Computed values

According to r2SCAN+rVV10, C20H16Cl2N4O8Pt (P-1) has a hole mass mh at 10° off the b-axis of 1.8 m₀, a hole effective mass mh* at 4° from the (001) normal of 2.7 m₀ and an effective mass of holes at 10° to the bc-plane normal of 12 m₀.
According to r2SCAN+rVV10, C10H10BrF6N2P (P21/c) has an a-axis hole effective mass of 0.64 m₀.